DFT results

TiAu2 in I4/mmm by GGA-PBEsol => unit cell volume (Z = 2) 98.64 Å³, volume per atom 16.44 Å³
Cd3HgSe4 in Pmn2_1 by HSE => unit cell volume 466.1 Å³, number of formula units Z 2
SnCSi6 in R3m by MACE-MPA-0 (machine-learned potential) => unit cell volume (hexagonal axes) 453.8 Å³, number of formula units Z 3
LiFe2OF5 in Pc by r²SCAN+U => unit cell volume (Z = 2) 196.6 Å³
HfAlC2 in P4/mmm by GGA-PBE => unit cell volume (4 atoms) 46.12 Å³
ZrNbGe in P4/nmm by r²SCAN => unit cell volume (6 atoms) 112.1 Å³
Zr3HfSi4 in Pm by r²SCAN => unit cell volume (8 atoms) 139.8 Å³
La2CuAuZn4SnGe in Amm2 by GGA-PBEsol => unit cell volume 395.6 Å³, number of formula units Z 2
FeNi3GaGe3 in Pm by GGA-PBEsol => unit cell volume 104.1 Å³, number of atoms in the cell 8, volume per atom 13.01 Å³
In3Al2As2Sb3 in Imm2 by PET-OMat-S (machine-learned potential) => unit cell volume (20 atoms) 621.9 Å³, volume per atom 31.09 Å³
Fe6GeAs2 in P-62m by GGA-PBE => unit cell volume (Z = 1) 113.0 Å³
TiRh3In2 in Cmmm by GGA-PBEsol => unit cell volume (Z = 4) 375.8 Å³
omega-niobium metal in P6/mmm by GGA-PBEsol => unit cell volume 53.53 Å³, number of atoms in the cell 3, volume per atom 17.84 Å³
NaCl-type copper(II) oxide by DFT-LDA => unit cell volume (Z = 4) 70.28 Å³
Cu2Ge in P4/nmm by GGA-PBEsol => unit cell volume (6 atoms) 79.83 Å³, volume per atom 13.31 Å³
Ni2CuAl in P2/m by MACE-MPA-0 (machine-learned potential) => unit cell volume (Z = 1) 46.81 Å³